hybrid DFT (HSE06) gives TeO2 (P2_1/c, no. 14) a calculated band gap of 3.85 eV. Experiment gives TeO2 (α, P41212) an optical gap of 3.75 eV.
DFT (PBEsol) predicts that CdZnAg2Au4 (I4/mmm, no. 139) (+2% uniaxial strain along [110]) has a calculated band gap of 0.00 eV.
hybrid DFT (HSE06) predicts that NbTaSn2S4 (P-6m2, no. 187) has a calculated band gap of 0.00 eV.
DFT (PBEsol) predicts that W6Nb (C2/m, no. 12) has a calculated band gap of 0.00 eV.
BEEF-vdW gives Bi2SbS4 (Imma, no. 74) (+2% uniaxial strain along [100], other dimensions held) a calculated band gap of 0.00 eV.
DFT (r2SCAN) gives KAc2NpO8 (P2/m, no. 10) a calculated band gap of 0.85 eV.
hybrid DFT (HSE06) gives RaNiIO6 (P312) a calculated band gap of 2.26 eV.
RS-DDH+SOC gives Zn4Mg3S7 (R3m, no. 160) a calculated band gap of 3.77 eV.